Calculated properties

With r²SCAN, we obtain for BiGaCr2S6 [P21/m] a b-axis electron effective mass of 1.5 m0, a conduction-band effective mass along a of 6.3 m0 and an effective mass of electrons along the ab-plane normal of 25 m0.

Calculations on KSrCuBr4 [P21/m] with r2SCAN+rVV10 yield an electron effective mass along c of 0.32 m0, a b-axis electron effective mass of 0.35 m0 and a me* (⊥ bc) of 0.39 m0.

With r²SCAN, we obtain for KHF2 [R-3m] an electron effective mass in the ab plane of 0.67 m0 and an electron effective mass along c of 0.65 m0.

With r²SCAN, we obtain for LaMg2MnN4 [#31] an electron effective mass along c of 1.9 m0, a conduction-band effective mass along a of 1.9 m0 and a b-axis electron effective mass of 2.8 m0.

Calculations on ordered Cs0.5Na0.5MgSb [#99] with r2SCAN+rVV10 yield an electron effective mass in the ab plane of 0.19 m0 and an electron effective mass along c of 0.27 m0.

With r2SCAN+rVV10, we obtain for C4H12Si [#62] a b-axis electron effective mass of 0.54 m0, an electron effective mass along c of 0.58 m0 and a conduction-band effective mass along a of 0.69 m0.

Calculations on KVBr2F4 [#12] with r2SCAN+rVV10 yield an electron mass 5° off the a-axis of 2.8 m0, a b-axis electron effective mass of 9.5 m0 and an electron effective mass at 5° from the normal to the ab plane of 22 m0.

Calculations on BaSb2S4 [#9] with r2SCAN+rVV10 yield a b-axis electron effective mass of 0.75 m0, a me* at 12° from the (100) plane normal of 0.89 m0 and an electron effective mass along a direction 12° from [001] of 1.2 m0.

With r2SCAN+rVV10, we obtain for Rb4HBr2Cl [#10] a b-axis electron effective mass of 0.64 m0, a me* (10° from [101]) of 1.9 m0 and a me* (10° from [10−1]) of 3.6 m0.

With r²SCAN, we obtain for Ba4Fe3S6F4 [#62] a conduction-band effective mass along a of 18 m0.

With r²SCAN, we obtain for Na3HO [P21/m] a me* (8° from [101]) of 0.54 m0, a me* (11° from [10−1]) of 0.72 m0 and a b-axis electron effective mass of 0.76 m0.

With r²SCAN, we obtain for double perovskite Sr2SmSbO6 a b-axis electron effective mass of 0.46 m0, an effective mass of electrons along the ab-plane normal of 0.47 m0 and a conduction-band effective mass along a of 0.49 m0.

With r²SCAN, we obtain for SmPO4 [#14] a me* at 8° from the (100) plane normal of 0.71 m0, an electron effective mass along a direction 8° from [001] of 2.7 m0 and a b-axis electron effective mass of 3.2 m0.

Calculations on BaIn2Se4 [#70] with r2SCAN+rVV10 yield a conduction-band effective mass along a of 0.17 m0, an electron effective mass along c of 0.35 m0 and a b-axis electron effective mass of 0.36 m0.

Calculations on Ti(N3)Cl3 [#2] with r2SCAN+rVV10 yield a me* (15° from [101]) of 6.3 m0 and a me* (6° from [10−1]) of 12 m0.

Calculations on TlCaO2Br [P21/m] with r²SCAN yield a me* (8° from [101]) of 0.47 m0, a b-axis electron effective mass of 0.63 m0 and a me* (3° from [10−1]) of 0.64 m0.

With r²SCAN, we obtain for Pr2(CN2)NBr [#65] a b-axis electron effective mass of 0.58 m0, an electron effective mass along c of 0.76 m0 and a conduction-band effective mass along a of 0.85 m0.

With r2SCAN+rVV10, we obtain for AgPH2Se2 [C2/m] an electron mass 13° off the a-axis of 0.34 m0, a b-axis electron effective mass of 0.59 m0 and an electron effective mass at 13° from the normal to the ab plane of 0.88 m0.

With r2SCAN+rVV10, we obtain for Ac4N2Se2S [#12] a b-axis electron effective mass of 0.42 m0, an electron effective mass along a direction 7° from [001] of 1.0 m0 and a me* at 7° from the (100) plane normal of 12 m0.

Calculations on Rb2BrClF8 [#71] with r²SCAN yield an electron effective mass along c of 8.9 m0, a b-axis electron effective mass of 10 m0 and a conduction-band effective mass along a of 13 m0.

Calculations on Fr4CaMg3F12 [#166] with r²SCAN yield an electron effective mass in the ab plane of 0.41 m0 and an electron effective mass along c of 0.37 m0.

With r2SCAN+rVV10, we obtain for C14H17NO2S3 [#2] an electron effective mass me* (15° off the b-axis) of 10 m0, an electron effective mass at 16° from the normal to the ab plane of 25 m0 and a me* at 18° from the (100) plane normal of 32 m0.

With r²SCAN, we obtain for Ba3(PSe4)(PO4) [#2] an electron effective mass at 12° from the normal to the ac plane of 0.40 m0, an electron effective mass along a direction 11° from [001] of 0.79 m0 and a me* at 10° from the (100) plane normal of 2.5 m0.

Calculations on C8H14ClN3O4 [#2] with r2SCAN+rVV10 yield a conduction-band effective mass along a of 3.0 m0 and an electron effective mass at 6° from the normal to the ac plane of 41 m0.